Simulation summary

formula & space group & functional & result \\
\hline
PPt$_{8}$Sc$_{2}$ & P4/mmm & MACE-MPA-0 (machine-learned potential) & unit cell volume (11 atoms) 175.5 Å³; volume per atom 15.95 Å³ \\
ordered GaTe$_{0.5}$S$_{0.5}$ & P$\bar{3}$m1 & PET-OMat-S+D3(BJ) (machine-learned potential) & conventional cell volume (8 atoms) 204.7 Å³; volume per atom 25.59 Å³ \\